When a defect pair of interstitial lithium and a sulfur-on-oxygen substitution (Li_i–S_O) in m-hafnia is calculated with HSE06 (remark: S_O–Li_i(+5) may not be converged; a level of S_O–Li_i may be missing), the (5+/3+) charge transition level above the VBM is 1.32 eV and the (5+/3+) charge transition level below the CBM is 4.36 eV. When Cu2MgO4 in I41/amd is calculated with HSE06, the a-axis lattice thermal conductivity at 300 K (BTE, HSE06) is 47.51 W/(m·K), the lattice thermal conductivity κb at 300 K from HSE06 BTE calculations is 47.51 W/(m·K), the lattice thermal conductivity along the c axis at 300 K (BTE, HSE06) is 6.53 W/(m·K), the phonon mean free path at 50% cumulative lattice thermal conductivity at 300 K (BTE, HSE06) is 59.3 nm, the orientation-averaged phonon thermal conductivity at 300 K excluding phonon-isotope scattering (BTE with the HSE06 hybrid functional) is 34.65 W/(m·K) and the proportion of heat-carrying phonon scattering due to 4-phonon interactions at 300 K (Peierls-Boltzmann equation, HSE06 hybrid functional) is 6.1 %.